rhombohedral Bi₄Ni₃Se₃ in R-3m by r²SCAN, from the Fermi surface => mean plasma frequency 2.55 eV
Au2CuAl in Fm-3m by r²SCAN, from the Fermi surface => mean plasma frequency 9.00 eV
orthorhombic FeRhIr₄ in Pmmm by r²SCAN, from the Fermi surface => mean plasma frequency 5.89 eV
cubic Nb₄C₃ in Pm-3m by r²SCAN+rVV10, from the Fermi surface => mean plasma frequency 4.23 eV